First-principles data

With r2SCAN, we obtain for Bi$_2$OS$_2$ (No. 36) an electron polaron coupling constant α of 1.15, a binding energy of the electron polaron of 40 meV, an electron effective mass including polaronic renormalisation of 0.52 m0, a hole Fröhlich parameter α$_h$ of 1.36, a polaron binding energy for holes of 48 meV and a hole-polaron mass m$_{pol}$ of 0.82 m0.

With r2SCAN, we obtain for Ba$_2$NdNbO$_6$ (No. 12) an electron polaron coupling constant α of 2.82, a binding energy of the electron polaron of 191 meV, an electron effective mass including polaronic renormalisation of 1.6 m0 and an effective LO phonon energy ħω_LO of 65 meV.

With r2SCAN, we obtain for Ag$_2$Bi$_2$O$_2$SeS (No. 99) an electron polaron coupling constant α of 1.11, a binding energy of the electron polaron of 31 meV, an electron effective mass including polaronic renormalisation of 0.29 m0, a hole Fröhlich parameter α$_h$ of 1.82, a polaron binding energy for holes of 52 meV and a hole-polaron mass m$_{pol}$ of 0.81 m0.

With r2SCAN, we obtain for fluoroperovskite CsCaF$_3$ an electron polaron coupling constant α of 4.16, a binding energy of the electron polaron of 168 meV, an electron effective mass including polaronic renormalisation of 1.2 m0 and an effective LO phonon energy ħω_LO of 38 meV.